DFT (r2SCAN) gives Ti4IrN2 [Cmcm] an electrons per atom (filled shells, Ti 3d) of 2.7, a band centre from the Fermi level (filled shells, Ti 3d) of -2.70 eV, an electrons per atom (filled shells, Ir 5d) of 7.9, a band centre from the Fermi level (filled shells, Ir 5d) of -3.57 eV, an electrons per atom (filled shells, N 2p) of 4.2 and a band centre from the Fermi level (filled shells, N 2p) of -5.20 eV.
DFT (r2SCAN) gives LaMnZn₁₁ [C2/m] (remark: metallic, and in good metals electrons carry most of the heat) a bulk over shear modulus of 1.61, a longitudinal sound speed of 4.62 km/s, a transverse sound speed of 2.70 km/s, a mean sound speed of 2.99 km/s, a Debye temperature of 354 K and a minimum lattice thermal conductivity of 0.88 W/(m K).